First-principles data

Task: estimate the r2SCAN+D3(BJ) result for Zr₄P₂Se₃S [Pm, no. 6].
Answer: lowest zone-centre optic mode frequency (negative when imaginary) 91.64 cm^-1

Q: What does r2SCAN with HSE06 band edges give for Al on Ti's site in La2TiO5 [Pnma] (in the growth that favours it most)?
A: The ΔEf(q = +2) with the Fermi energy at the VBM is -0.71 eV and the ΔEf(q = -1) with the Fermi energy at the VBM is 2.59 eV.

Q: What does r2SCAN give for Ta4Nb4Ru [I4/mmm]?
A: The a-axis resistivity at 300 K is 35 μΩ·cm and the c-axis resistivity at 300 K is 16 μΩ·cm.

Task: estimate the r2SCAN result for Zr3GeCN [P-3m1].
Answer: interband contribution to ε2 at 0.5 eV 64, interband contribution to ε2 at 0.75 eV 49, interband contribution to ε2 at 1 eV 40, interband contribution to ε2 at 1.25 eV 35, interband contribution to ε2 at 1.5 eV 30 and interband contribution to ε2 at 2 eV 20

Q: What does r2SCAN give for Cs₅Tl₉ [P6̄2m, no. 189]?
A: The density of states at the Fermi energy is 0.46 per eV per atom.

Q: What does r2SCAN+rVV10 give for O3-LiTiS₂ (remark: the magnetic order is undecided)?
A: The net spin moment is 0.23 Bohr magnetons per atom.

Q: What does HSE06 give for KSrBr3 [Cmcm]?
A: The computed maximum gap around the Fermi energy is 5.502 eV and the computed energy separation between the highest filled and lowest empty states is 5.502 eV.

Q: What does PBEsol give for Co₄PtNi [P6/mmm, no. 191]?
A: The bulk modulus B is 240 GPa.